We ran r²SCAN+rVV10 on LiV₂F₇ (C222₁) and found that its crystallographic density D_x is 3.67 g/cm3, its energy above the convex hull of competing phases is 13 meV atom⁻¹ and its E_coh per atom is 5.05 eV/atom.

We ran r2SCAN meta-GGA on NaTi2O4 (Fd-3m) and found that its crystallographic density D_x is 3.77 g/cm3, its energy above the convex hull of competing phases is 38 meV atom⁻¹, its E_coh per atom is 6.11 eV/atom and its density of states at the Fermi level is 0.24 per eV per atom.